Computed values

ZnNaKS2 in C2/c / r2SCAN+rVV10 / electric field gradient (EFG) Vzz at potassium nuclei: -1.86 ×10²¹ V/m² / K-site field-gradient asymmetry parameter: 0.97 / K quadrupolar coupling constant CQ (absolute value): 2.71 MHz / highest NQR transition frequency for K: 1.55 MHz / electric field gradient (EFG) Vzz at sodium nuclei: 0.73 ×10²¹ V/m² / Na-site field-gradient asymmetry parameter: 0.53
Ag5RhLa6 in Cmmm / r2SCAN / electric field gradient (EFG) Vzz at rhodium nuclei: 2.78 ×10²¹ V/m² / Rh-site field-gradient asymmetry parameter: 0.61
VCrKBr6 in P-31c / r2SCAN+U+rVV10 / electric field gradient (EFG) Vzz at potassium nuclei: -1.20 ×10²¹ V/m² / K-site field-gradient asymmetry parameter: 0.00 / K quadrupolar coupling constant CQ (absolute value): 1.75 MHz / highest NQR transition frequency for K: 0.873 MHz / electric field gradient (EFG) Vzz at chromium nuclei: 0.23 ×10²¹ V/m² / Cr-site field-gradient asymmetry parameter: 0.00
BiAcOSe2 in P4/nmm / r2SCAN+rVV10 / electric field gradient (EFG) Vzz at oxygen nuclei: 0.85 ×10²¹ V/m² / O-site field-gradient asymmetry parameter: 0.00 / O quadrupolar coupling constant CQ (absolute value): 0.527 MHz / highest NQR transition frequency for O: 0.158 MHz
strontium cobalt tungstate (Sr2CoWO6) in C2/m / r2SCAN+U / electric field gradient (EFG) Vzz at strontium nuclei: -2.68 ×10²¹ V/m² / Sr-site field-gradient asymmetry parameter: 0.59 / Sr quadrupolar coupling constant CQ (absolute value): 19.8 MHz / highest NQR transition frequency for Sr: 3.20 MHz / electric field gradient (EFG) Vzz at cobalt nuclei: 10.4 ×10²¹ V/m² / Co-site field-gradient asymmetry parameter: 0.04
Sc5Sb3N in P63/mcm / r2SCAN / electric field gradient (EFG) Vzz at antimony nuclei: 10.9 ×10²¹ V/m² / Sb-site field-gradient asymmetry parameter: 0.85 / Sb quadrupolar coupling constant CQ (absolute value): 143 MHz / highest NQR transition frequency for Sb: 38.8 MHz / electric field gradient (EFG) Vzz at nitrogen nuclei: -0.82 ×10²¹ V/m² / N-site field-gradient asymmetry parameter: 0.00
Ba2Au4Zn3Sn in P-4m2 / r2SCAN / electric field gradient (EFG) Vzz at barium nuclei: -1.68 ×10²¹ V/m² / Ba-site field-gradient asymmetry parameter: 0.04 / Ba quadrupolar coupling constant CQ (absolute value): 9.61 MHz / highest NQR transition frequency for Ba: 4.81 MHz / electric field gradient (EFG) Vzz at tin nuclei: -6.67 ×10²¹ V/m² / Sn-site field-gradient asymmetry parameter: 0.00
Sn3Ir2NiLa3 in P-62m / r2SCAN / electric field gradient (EFG) Vzz at lanthanum nuclei: -9.74 ×10²¹ V/m² / La quadrupolar coupling constant CQ (absolute value): 48.5 MHz / highest NQR transition frequency for La: 10.4 MHz / electric field gradient (EFG) Vzz at nickel nuclei: 3.59 ×10²¹ V/m² / Ni-site field-gradient asymmetry parameter: 0.00
Sc3HfGa4 in Pmma / r2SCAN / electric field gradient (EFG) Vzz at hafnium nuclei: 6.28 ×10²¹ V/m² / Hf-site field-gradient asymmetry parameter: 0.55 / Hf quadrupolar coupling constant CQ (absolute value): 512 MHz / highest NQR transition frequency for Hf: 106 MHz
AlMn6Ta5 in Immm / r2SCAN / electric field gradient (EFG) Vzz at aluminum nuclei: 0.30 ×10²¹ V/m² / Al-site field-gradient asymmetry parameter: 0.09 / Al quadrupolar coupling constant CQ (absolute value): 1.05 MHz / highest NQR transition frequency for Al: 0.314 MHz
Sr2Pd4Zn3Sn in P-4m2 / r2SCAN / electric field gradient (EFG) Vzz at strontium nuclei: 1.09 ×10²¹ V/m² / Sr-site field-gradient asymmetry parameter: 0.96 / Sr quadrupolar coupling constant CQ (absolute value): 8.01 MHz / highest NQR transition frequency for Sr: 1.23 MHz / electric field gradient (EFG) Vzz at tin nuclei: -7.41 ×10²¹ V/m² / Sn-site field-gradient asymmetry parameter: 0.00
OsPbF6 in P-1 / r2SCAN / electric field gradient (EFG) Vzz at lead nuclei: -13.9 ×10²¹ V/m²
Rh9Y2B6 in P6/mmm / r2SCAN / electric field gradient (EFG) Vzz at yttrium nuclei: 8.34 ×10²¹ V/m² / Y-site field-gradient asymmetry parameter: 0.00
Al2Pd7Si2 in Imm2 / r2SCAN / electric field gradient (EFG) Vzz at aluminum nuclei: 1.80 ×10²¹ V/m² / Al-site field-gradient asymmetry parameter: 0.29 / Al quadrupolar coupling constant CQ (absolute value): 6.39 MHz / highest NQR transition frequency for Al: 1.89 MHz
SnSc2N in R-3m / r2SCAN / electric field gradient (EFG) Vzz at nitrogen nuclei: 0.16 ×10²¹ V/m² / N-site field-gradient asymmetry parameter: 0.00 / N quadrupolar coupling constant CQ (absolute value): 0.077 MHz / highest NQR transition frequency for N: 0.058 MHz
Ir2W in Cmcm / r2SCAN / electric field gradient (EFG) Vzz at tungsten nuclei: 3.27 ×10²¹ V/m²
La4CaTe5 in I4/m / r2SCAN+rVV10 / electric field gradient (EFG) Vzz at calcium nuclei: 0.55 ×10²¹ V/m² / Ca-site field-gradient asymmetry parameter: 0.00 / Ca quadrupolar coupling constant CQ (absolute value): 0.539 MHz / highest NQR transition frequency for Ca: 0.115 MHz / electric field gradient (EFG) Vzz at lanthanum nuclei: -0.54 ×10²¹ V/m² / La-site field-gradient asymmetry parameter: 0.87
Y2Pd4GaAl3 in P-4m2 / r2SCAN / electric field gradient (EFG) Vzz at yttrium nuclei: 3.22 ×10²¹ V/m² / Y-site field-gradient asymmetry parameter: 0.30 / electric field gradient (EFG) Vzz at gallium nuclei: -1.11 ×10²¹ V/m² / Ga-site field-gradient asymmetry parameter: 0.00 / Ga quadrupolar coupling constant CQ (absolute value): 4.61 MHz / highest NQR transition frequency for Ga: 2.30 MHz
Ni6OF11 in Pm / r2SCAN+U / electric field gradient (EFG) Vzz at oxygen nuclei: 17.2 ×10²¹ V/m² / O-site field-gradient asymmetry parameter: 0.11 / O quadrupolar coupling constant CQ (absolute value): 10.6 MHz / highest NQR transition frequency for O: 3.18 MHz
WInScO6 in P-31c / r2SCAN / electric field gradient (EFG) Vzz at scandium nuclei: 2.03 ×10²¹ V/m² / Sc-site field-gradient asymmetry parameter: 0.00 / Sc quadrupolar coupling constant CQ (absolute value): 10.8 MHz / highest NQR transition frequency for Sc: 2.32 MHz / electric field gradient (EFG) Vzz at indium nuclei: 0.89 ×10²¹ V/m² / In-site field-gradient asymmetry parameter: 0.00
Sn2RhLa3 in Pnma / r2SCAN / electric field gradient (EFG) Vzz at rhodium nuclei: 20.7 ×10²¹ V/m² / Rh-site field-gradient asymmetry parameter: 0.29
Sn3Nb2Sc4N3 in C2/c / r2SCAN / electric field gradient (EFG) Vzz at niobium nuclei: 3.80 ×10²¹ V/m² / Nb-site field-gradient asymmetry parameter: 0.35 / Nb quadrupolar coupling constant CQ (absolute value): 29.4 MHz / highest NQR transition frequency for Nb: 4.85 MHz
Ga3Zn2Mg3 in Cmcm / r2SCAN / electric field gradient (EFG) Vzz at zinc nuclei: 3.18 ×10²¹ V/m² / Zn-site field-gradient asymmetry parameter: 0.22 / Zn quadrupolar coupling constant CQ (absolute value): 9.38 MHz / highest NQR transition frequency for Zn: 2.79 MHz
InAg6Ba12 in Im-3 / r2SCAN / electric field gradient (EFG) Vzz at barium nuclei: -4.60 ×10²¹ V/m² / Ba-site field-gradient asymmetry parameter: 0.85 / Ba quadrupolar coupling constant CQ (absolute value): 26.3 MHz / highest NQR transition frequency for Ba: 14.6 MHz / electric field gradient (EFG) Vzz at silver nuclei: 7.57 ×10²¹ V/m² / Ag-site field-gradient asymmetry parameter: 0.31
Ti6TaPt5 in P2/m / r2SCAN / electric field gradient (EFG) Vzz at tantalum nuclei: -5.33 ×10²¹ V/m² / Ta-site field-gradient asymmetry parameter: 0.30 / Ta quadrupolar coupling constant CQ (absolute value): 409 MHz / highest NQR transition frequency for Ta: 86.8 MHz
ZnK2PH in P2_1/m / r2SCAN / electric field gradient (EFG) Vzz at hydrogen nuclei: 0.56 ×10²¹ V/m² / H-site field-gradient asymmetry parameter: 0.11 / H quadrupolar coupling constant CQ (absolute value): 0.039 MHz / highest NQR transition frequency for H: 0.030 MHz
CdRa2Sb2 in Ibam / r2SCAN+rVV10 / electric field gradient (EFG) Vzz at radium nuclei: -7.41 ×10²¹ V/m² / Ra-site field-gradient asymmetry parameter: 0.88 / electric field gradient (EFG) Vzz at cadmium nuclei: 0.74 ×10²¹ V/m² / Cd-site field-gradient asymmetry parameter: 0.22 / electric field gradient (EFG) Vzz at antimony nuclei: -14.9 ×10²¹ V/m² / Sb-site field-gradient asymmetry parameter: 0.31
Zr2CuAu in Pmma / r2SCAN / electric field gradient (EFG) Vzz at copper nuclei: -1.71 ×10²¹ V/m² / Cu-site field-gradient asymmetry parameter: 0.49 / Cu quadrupolar coupling constant CQ (absolute value): 9.08 MHz / highest NQR transition frequency for Cu: 4.72 MHz
Sc2Y2C2N in C2/m / r2SCAN / electric field gradient (EFG) Vzz at yttrium nuclei: 8.37 ×10²¹ V/m² / Y-site field-gradient asymmetry parameter: 0.91 / electric field gradient (EFG) Vzz at scandium nuclei: -3.41 ×10²¹ V/m² / Sc-site field-gradient asymmetry parameter: 0.93 / Sc quadrupolar coupling constant CQ (absolute value): 18.2 MHz / highest NQR transition frequency for Sc: 3.53 MHz
AlIr2HfLa in I-4m2 / r2SCAN / electric field gradient (EFG) Vzz at lanthanum nuclei: 9.82 ×10²¹ V/m² / La-site field-gradient asymmetry parameter: 0.00 / La quadrupolar coupling constant CQ (absolute value): 48.9 MHz / highest NQR transition frequency for La: 10.5 MHz / Hf-site field-gradient asymmetry parameter: 0.00
Sn2Pd4Ba3 in C2/m / r2SCAN / electric field gradient (EFG) Vzz at tin nuclei: 6.04 ×10²¹ V/m² / Sn-site field-gradient asymmetry parameter: 0.93
SrPt3As in I4mm / r2SCAN / electric field gradient (EFG) Vzz at strontium nuclei: 1.51 ×10²¹ V/m² / Sr-site field-gradient asymmetry parameter: 0.00 / Sr quadrupolar coupling constant CQ (absolute value): 11.1 MHz / highest NQR transition frequency for Sr: 1.85 MHz / electric field gradient (EFG) Vzz at arsenic nuclei: -4.86 ×10²¹ V/m² / As-site field-gradient asymmetry parameter: 0.00